| compound | space group | case | functional | remark | result |
|---|---|---|---|---|---|
| C14H24AuKN2O6S2 | P-1, no. 2 | - | r2SCAN+rVV10 | - | E_above_hull 238 meV atom⁻¹; cohesive energy 4.34 eV/atom; crystallographic density D_x 2.01 g/cm3; heat of formation with spin-orbit effects included -0.304 eV/atom |
| SrRh2SiGe | I4mm, no. 107 | - | WC | doubtful: it includes the strain energy of another functional's geometry | formation energy per atom -0.89 eV/atom |
| TlIn2TiBr6 (thallium indium titanium bromide) | P-1, no. 2 | - | r2SCAN+U+rVV10 shifted to the HSE06 gap | - | static index of refraction (electronic only) 2.17; electronic contribution to the dielectric constant 4.70; index of refraction at 589 nm 2.32; Δn (long-wavelength limit) 0.051; birefringence Δn at 589 nm 0.081; direct absorption edge (α = 1 μm⁻¹) 2.35 eV |
| Li2ThGeSe2S2 | P2/m | - | HSE | - | crystallographic density D_x 5.043 g/cm3; average distance from each atom to its closest neighbor 2.732 Å; unit cell dimension a 6.634 Å; cell parameter along the b axis 4.089 Å; unit-cell parameter c 6.940 Å; angle β between the conventional lattice vectors a and c 109.0 deg |
| intermetallic Ba3Mg2Zn4 | C2/m, no. 12 | - | r²SCAN | - | unscreened free-carrier plasma energy ħω_p 3.03 eV; smallest principal value of unscreened ħω_p 1.72 eV; lowest-energy plasmon 9.11 eV; plasmonic quality factor −ε_1/ε_2 at 633 nm 0.78; solar absorptance α_s (opaque) 37 %; light transmittance τ_v of a 10 nm layer 45 % |
| CaCoOS | Cmc21, no. 36 | sheared by +3% between the [010] and [100] axes | r2SCAN+rVV10 | - | theoretical E_g 1.20 eV |
| AgScTe2 (silver scandium telluride) | P3m1, no. 156 | - | r2SCAN+rVV10 | - | crystallographic density D_x 5.89 g/cm3; energy relative to the most stable decomposition products 48 meV atom⁻¹; cohesive energy 3.98 eV/atom |
| intermetallic La2PtZn3Ga4 | P-4m2, no. 115 | - | r²SCAN | - | La 5d partial density of states at the Fermi level per eV per La atom 0.69; La 4f partial density of states at the Fermi level per eV per La atom 0.086; Pt 5d partial density of states at the Fermi level per eV per Pt atom 0.33; Zn 3d partial density of states at the Fermi level per eV per Zn atom 0.015; Ga 4s partial density of states at the Fermi level per eV per Ga atom 0.047; Ga 4p partial density of states at the Fermi level per eV per Ga atom 0.34 |
| MoCd8Zn7Si16P32 | I-4, no. 82 | - | r²SCAN | - | crystallographic density D_x 3.73 g/cm3 |
| I-42d CdGeAs2 (100) on Fd-3m ZnGa2O4 (100) | - | - | r2SCAN+rVV10 | - | shortest nearest-neighbour distance across the interface 1.81 Å; interfacial dipole shift -1.02 eV |
| Cu2SiO3 | Imm2 | (051) surface, ending in CuO over half a plane of O and Si | r²SCAN | - | WF 5.77 eV |
| NaRaPO4 | P3m1, no. 156 | - | r²SCAN | - | shortest P–O distance 1.53 Å; shortest Na–O distance 2.27 Å; shortest Ra–O distance 2.71 Å |
| CaBiVO5 (calcium bismuth vanadium oxide) | P-1, no. 2 | - | r²SCAN | - | m_e* (DOS) 6.7 m_0; conduction band effective density of states N_c at room temperature 4.4e+20 cm^-3; ΔE to next CB 0.19 eV; hole effective mass 2.8 m_0; hole DOS mass m_dh 5.1 m_0; N_v at room temperature 2.9e+20 cm^-3 |
| YCu4P2 (yttrium copper phosphide) | P42/mnm, no. 136 | - | r²SCAN | - | magnetic moment 0.00 μB per atom |
| Ni8N (nickel nitride) | Fm-3m, no. 225 | - | optB86b-vdW | - | mean density of states in a window of roughly ±0.2 eV centred on E_F 1.404 states/eV per atom; spin polarization P close to the Fermi level -40.12 %; largest local spin magnetic moment μ_spin 0.604 μ_B |
| HgInF6 | P-1 | - | r²SCAN | - | shortest In–F distance 2.00 Å; shortest Hg–F distance 2.09 Å |
| NaAlI4 | Pnma | - | HSE | - | theoretical smallest direct gap 4.51 eV; theoretical energy gap including spin-orbit interaction 4.28 eV; theoretical smallest direct gap including spin–orbit coupling (SOC) 4.29 eV |
| CsLiNpBr6 | P-31c | - | r2SCAN+rVV10 | - | cell volume per atom 38.8 Å3/atom |
| NaScB14 (sodium scandium boride) | Imma, no. 74 | - | r²SCAN | - | occupation n_3d per Sc atom 1.9; Sc 3d-band center vs. VBM (occupied states) -3.81 eV; occupation n_2p per B atom 2.4; B 2p-band center vs. VBM (occupied states) -4.86 eV |
| Cs2AgZn(SCN)5 | Pmn21, no. 31 | - | r²SCAN | - | EFG tensor eigenvalue V_zz for Cs -6.82 ×10²¹ V/m²; EFG asymmetry (Cs) 0.71; magnitude of the Cs quadrupole coupling constant 0.566 MHz; maximum cesium nuclear quadrupole resonance (NQR) frequency 0.115 MHz; EFG tensor eigenvalue V_zz for Ag -3.77 ×10²¹ V/m²; EFG asymmetry (Ag) 0.70 |
| Mo2Cr3C2 (molybdenum chromium carbide) | C2/m, no. 12 | (010)-oriented surface, terminated by Mo2Cr3C2 over Mo2Cr3C2 | r²SCAN | - | surface energy per unit area 3.20 J/m² |
| BiTeSe | C2/m | holes | r2SCAN+SOC | The undoped crystal's own electrons and holes change the coefficient by 10 μV/K or more up to 10¹⁹ per cm³ at 600 K and up to 10²⁰ at 900 K, and the second set's often at heavier doping and lower temperature too. Those values hang on the gap, and on giving electrons and holes the same relaxation time. r2SCAN usually makes a gap too narrow. HSE06 gives these bands a gap of 0.33 eV | absolute Seebeck coefficient S(T = 600 K) at doping level N = 1e+18 cm⁻³ 71 μV K⁻¹; absolute Seebeck coefficient S(T = 600 K) at doping level N = 1e+19 cm⁻³ 264 μV K⁻¹; absolute Seebeck coefficient S(T = 600 K) at doping level N = 1e+20 cm⁻³ 214 μV K⁻¹; absolute Seebeck coefficient S(T = 600 K) at doping level N = 1e+21 cm⁻³ 86 μV K⁻¹ |
| intermetallic Ba3Zn2Ga9 | Immm, no. 71 | - | r²SCAN | - | spectral extent of optical hyperbolicity 0.00 eV; absorptive part ε_2 of the interband dielectric function averaged from 800 to 2500 nm 45 |
| Mg2BrI3 | Pm, no. 6 | under uniaxial strain of +1.5% in the [010] direction | HSE06+D3 | - | lowest optical phonon frequency at Γ (imaginary shown as negative) 62.96 cm-1 |
| Gd2Hf2O7 (gadolinium hafnium oxide) | C2/m, no. 12 | - | r²SCAN | - | theoretical E_g 4.60 eV |
| intermetallic TmIrSn | P-62m, no. 189 | 119Sn Mössbauer parameters | r²SCAN | - | tin isomer shift referenced to SnO2 or CaSnO3 1.59 mm/s; Mössbauer quadrupole splitting of tin -0.46 mm/s; EFG tensor eigenvalue V_zz for Sn 4.94 ×10²¹ V/m²; EFG asymmetry (Sn) 0.84 |
| Mg3ZnHg2S4Se2 | P1 | - | evGW0@r2SCAN | - | theoretical lowest direct band-gap energy E_dir 2.926 eV |
| PtIn4 | Pm-3m | on the lattice of CoIn4 | LAK | - | mean density of states in a window of roughly ±0.2 eV centred on E_F 0.423 states/eV per atom |
| BaSr2AlO4F | I4/mcm, no. 140 | - | r²SCAN | - | wavenumber of the most intense infrared band 181 cm-1; intensity of the strongest IR band 1426 km/mol; ΣI_IR 4914 km/mol; ω_LO,max 796 cm-1 |
| Ta2Ti2GeSi | P4mm, no. 99 | using the Ta2V2GeSi cell parameters | r²SCAN | - | ρ_0λ along c 27.04 10⁻¹⁶ Ω m² |
| silicon strontium aluminum oxide glass (Si0.44Sr0.44Al0.12O1.5) | - | - | HSE | a learned potential made the glass | theoretical E_gap (incl. tail states) 5.237 eV |
| intermetallic La2Pd3In5 | Cmc21, no. 36 | - | r²SCAN | - | shortest Pd–In distance 2.76 Å; shortest La–Pd distance 2.85 Å |